{"compound": "Ir2In2B", "space_group": "No. 71", "method": "DFT-r2SCAN", "energy width ΔE of the hyperbolic window [eV]": 0.00, "average imaginary part of the interband relative permittivity (800–2500 nm)": 21}
{"compound": "Mg4Rh2Ag3", "space_group": "No. 164", "method": "DFT-r2SCAN", "energy width ΔE of the hyperbolic window [eV]": 0.00, "average imaginary part of the interband relative permittivity (800–2500 nm)": 40}
{"compound": "alpha-ZrPt", "method": "DFT-r2SCAN", "energy width ΔE of the hyperbolic window [eV]": 0.00, "average imaginary part of the interband relative permittivity (800–2500 nm)": 41}
{"compound": "ScWRh6", "space_group": "P4/mmm", "method": "DFT-r2SCAN", "energy width ΔE of the hyperbolic window [eV]": 0.00, "average imaginary part of the interband relative permittivity (800–2500 nm)": 46}
{"compound": "V6MoAl", "space_group": "No. 38", "method": "DFT-r2SCAN", "energy width ΔE of the hyperbolic window [eV]": 0.00, "average imaginary part of the interband relative permittivity (800–2500 nm)": 60}
{"compound": "Ba2IrN", "space_group": "No. 122", "method": "r2SCAN+rVV10", "energy width ΔE of the hyperbolic window [eV]": 0.00, "average imaginary part of the interband relative permittivity (800–2500 nm)": 20}
{"compound": "Y2Ge3", "space_group": "No. 127", "method": "DFT-r2SCAN", "energy width ΔE of the hyperbolic window [eV]": 0.00, "average imaginary part of the interband relative permittivity (800–2500 nm)": 40}
{"compound": "Ca3Mg2Rh", "space_group": "No. 15", "method": "DFT-r2SCAN", "energy width ΔE of the hyperbolic window [eV]": 0.00, "average imaginary part of the interband relative permittivity (800–2500 nm)": 31}
{"compound": "La5Mg4Ag4", "space_group": "No. 87", "method": "DFT-r2SCAN", "energy width ΔE of the hyperbolic window [eV]": 0.00, "average imaginary part of the interband relative permittivity (800–2500 nm)": 45}
{"compound": "ZrTiCSb", "space_group": "P-6m2", "method": "DFT-r2SCAN", "energy width ΔE of the hyperbolic window [eV]": 0.00, "average imaginary part of the interband relative permittivity (800–2500 nm)": 31}
{"compound": "ZrTiRh", "space_group": "No. 74", "method": "DFT-r2SCAN", "energy width ΔE of the hyperbolic window [eV]": 0.00, "average imaginary part of the interband relative permittivity (800–2500 nm)": 44}
{"compound": "AuAs3", "space_group": "No. 25", "method": "DFT-r2SCAN", "energy width ΔE of the hyperbolic window [eV]": 0.00, "average imaginary part of the interband relative permittivity (800–2500 nm)": 52}
{"compound": "LaCu5Si3", "space_group": "No. 63", "method": "DFT-r2SCAN", "energy width ΔE of the hyperbolic window [eV]": 0.00, "average imaginary part of the interband relative permittivity (800–2500 nm)": 40}